compound & space group & theory & result \\
\hline
Ba8PdAg2 & C2/m & r2SCAN meta-GGA & average volume of barium atoms by Bader partitioning 49.7 Å³; average volume of palladium atoms by Bader partitioning 49.7 Å³; average volume of silver atoms by Bader partitioning 56.4 Å³ \\
Al$_{5}$Mn & No. 189 & r2SCAN meta-GGA & average volume of manganese atoms by Bader partitioning 17.1 Å³; average volume of aluminum atoms by Bader partitioning 14.4 Å³ \\
Y$_{2}$CaO$_{4}$ & No. 62 & r2SCAN meta-GGA & average volume of calcium atoms by Bader partitioning 12.2 Å³; average volume of yttrium atoms by Bader partitioning 12.3 Å³; average volume of oxygen atoms by Bader partitioning 14.9 Å³ \\
MnMoNb$_{4}$ & No. 123 & r2SCAN meta-GGA & average volume of niobium atoms by Bader partitioning 16.2 Å³; average volume of molybdenum atoms by Bader partitioning 18.0 Å³; average volume of manganese atoms by Bader partitioning 15.2 Å³ \\
AlGaCu$_{2}$La & No. 119 & r2SCAN meta-GGA & average volume of lanthanum atoms by Bader partitioning 21.9 Å³; average volume of copper atoms by Bader partitioning 19.8 Å³; average volume of gallium atoms by Bader partitioning 18.5 Å³; average volume of aluminum atoms by Bader partitioning 12.2 Å³ \\
ferric arsenate (FeAsO$_{4}$) & No. 74 & r2SCAN+U & average volume of iron atoms by Bader partitioning 7.6 Å³; average volume of arsenic atoms by Bader partitioning 7.7 Å³; average volume of oxygen atoms by Bader partitioning 15.0 Å³ \\
Ga$_{2}$InPtLa & No. 129 & r2SCAN meta-GGA & average volume of lanthanum atoms by Bader partitioning 22.9 Å³; average volume of platinum atoms by Bader partitioning 25.5 Å³; average volume of indium atoms by Bader partitioning 24.8 Å³; average volume of gallium atoms by Bader partitioning 17.3 Å³ \\
In$_{2}$FeTe$_{3}$Se & No. 1 & r2SCAN+rVV10 & average volume of iron atoms by Bader partitioning 16.3 Å³; average volume of indium atoms by Bader partitioning 23.5 Å³; average volume of tellurium atoms by Bader partitioning 41.5 Å³; average volume of selenium atoms by Bader partitioning 34.9 Å³ \\
Ag$_{2}$As$_{2}$Se$_{5}$ & No. 12 & r2SCAN+rVV10 & average volume of silver atoms by Bader partitioning 19.8 Å³; average volume of arsenic atoms by Bader partitioning 24.5 Å³; average volume of selenium atoms by Bader partitioning 28.1 Å³ \\
C20H34N6NiO4 & P-1 & r2SCAN+rVV10 & average volume of nitrogen atoms by Bader partitioning 10.2 Å³; average volume of hydrogen atoms by Bader partitioning 6.1 Å³; average volume of nickel atoms by Bader partitioning 8.9 Å³; average volume of carbon atoms by Bader partitioning 8.4 Å³; average volume of oxygen atoms by Bader partitioning 16.0 Å³ \\
Sn$_{2}$Ga$_{3}$PdCa$_{3}$ & No. 189 & r2SCAN meta-GGA & average volume of calcium atoms by Bader partitioning 14.2 Å³; average volume of palladium atoms by Bader partitioning 25.2 Å³; average volume of gallium atoms by Bader partitioning 21.8 Å³; average volume of tin atoms by Bader partitioning 35.4 Å³ \\
Er5Si3C & P63/mcm & r2SCAN meta-GGA & average volume of erbium atoms by Bader partitioning 16.4 Å³; average volume of silicon atoms by Bader partitioning 30.9 Å³; average volume of carbon atoms by Bader partitioning 16.5 Å³ \\
CuCa$_{2}$Ge$_{3}$ & No. 69 & r2SCAN meta-GGA & average volume of calcium atoms by Bader partitioning 14.5 Å³; average volume of copper atoms by Bader partitioning 19.7 Å³; average volume of germanium atoms by Bader partitioning 26.7 Å³ \\
GaZr$_{5}$ & No. 65 & r2SCAN meta-GGA & average volume of zirconium atoms by Bader partitioning 20.8 Å³; average volume of gallium atoms by Bader partitioning 25.1 Å³ \\
NaH$_{3}$F$_{4}$ & No. 167 & r2SCAN meta-GGA & average volume of sodium atoms by Bader partitioning 8.5 Å³; average volume of hydrogen atoms by Bader partitioning 0.9 Å³; average volume of fluorine atoms by Bader partitioning 16.9 Å³ \\
UPdCl$_{6}$ & No. 12 & r2SCAN+rVV10 & average volume of palladium atoms by Bader partitioning 17.8 Å³; average volume of uranium atoms by Bader partitioning 17.4 Å³; average volume of chlorine atoms by Bader partitioning 28.7 Å³ \\